Task: estimate the MACE-MPA-0 (machine-learned potential) result for intermetallic TiTa2Ru5Al2 in P4/mmm, no. 123.
Answer: unit cell volume (10 atoms) 147.4 Å³ and volume per atom 14.74 Å³

Q: What does DFT-r2SCAN give for tetragonal PbTiO3 in P4mm, no. 99 (remark: doubtful: it relaxed to a cell whose proportions differ from the given one's by over 8%)?
A: The unit cell volume (Z = 1) is 65.18 Å³.

Q: What does PET-OMAD-S (machine-learned potential) give for intermetallic W2Ru5Al in Amm2, no. 38?
A: The conventional cell volume (16 atoms) is 223.0 Å³.

Task: estimate the SevenNet-l3i5 (machine-learned potential) result for Ba2MnGa2O6 (barium manganese gallium oxide) in R-3m, no. 166.
Answer: unit cell volume (hexagonal axes, Z = 3) 544.3 Å³ and volume per atom 16.49 Å³

Task: estimate the MACE-MPA-0 (machine-learned potential) result for intermetallic RhAl3 in P-6m2, no. 187.
Answer: unit cell volume 60.03 Å³ and number of atoms in the cell 4

Task: estimate the optPBE-vdW result for intermetallic InSn in P4/mmm, no. 123.
Answer: unit cell volume (2 atoms) 57.14 Å³

Task: estimate the SevenNet-l3i5 (machine-learned potential) result for γ-TiAl in P4/mmm, no. 123.
Answer: unit cell volume (2 atoms) 32.44 Å³

Q: What does DFT-r2SCAN give for CsTlMoO4 (cesium thallium molybdenum oxide) in I-4, no. 82?
A: The conventional cell volume (14 atoms) is 352.4 Å³ and the volume per atom is 25.17 Å³.

Q: What does r2SCAN+rVV10 give for Li2CdCl4 (lithium cadmium chloride) in Pc, no. 7?
A: The unit cell volume is 304.5 Å³, the number of atoms in the cell is 14 and the volume per atom is 21.75 Å³.

Task: estimate the DFT-PBEsol result for intermetallic Mn7Pd9 in I4/mmm, no. 139 (remark: not the ground state).
Answer: unit cell volume 460.0 Å³, number of atoms in the cell 32 and volume per atom 14.38 Å³

Task: estimate the DFT-PBE result for B1 InN.
Answer: cell volume V (Z = 4) 106.3 Å³

Task: estimate the DFT-r2SCAN result for B27 YCu.
Answer: volume of the unit cell 171.8 Å³ and number of atoms in the cell 8